Calculated properties

1. NbWSSe3 (Pmn21), sheet, 2 layers: r²SCAN+D3(BJ) mean nearest-neighbour (NN) spacing 2.476 angstrom, out-of-plane distance between the outermost atoms 9.736 angstrom, mean layer spacing 6.365 angstrom
2. FeCoPd4 (101) (P4/mmm), slab thickness = 10.5 Å: DFT (r2SCAN) mean nearest-neighbour (NN) spacing 2.555 angstrom, z_max − z_min of the slab's atomic positions 9.630 angstrom, smallest interatomic separation 2.509 angstrom
3. Mg7CdSi4 (P-43m), under +1.5% shear between [110] and [001]: DFT (r2SCAN) mean nearest-neighbour (NN) spacing 2.722 angstrom, minimum first-shell distance around Si 2.702 angstrom, d_max from Si to its first coordination shell 2.784 angstrom
4. CaSnTeO6 (11-20) (P312), slab thickness = 7.9 Å: hybrid DFT (HSE06) mean nearest-neighbour (NN) spacing 1.935 angstrom, z_max − z_min of the slab's atomic positions 7.279 angstrom, smallest interatomic separation 1.809 angstrom